Simulation summary

1. α-PdCl2 in Pnnm: r2SCAN+rVV10 unit cell volume 134.6 Å³, number of formula units Z 2, volume per atom 22.43 Å³
2. monoclinic Ba2MnH7 in Cm: PBEsol unit cell volume (Z = 2) 254.4 Å³, volume per atom 12.72 Å³
3. orthorhombic ordered AlP0.6As0.4 in Imm2: GFN1-xTB (tight binding) unit cell volume 429.4 Å³, number of atoms in the cell 20
4. rhombohedral Pb2SiGe2 in R3m: PET-OMat-S (machine-learned potential) unit cell volume (hexagonal axes) 887.5 Å³, number of formula units Z 6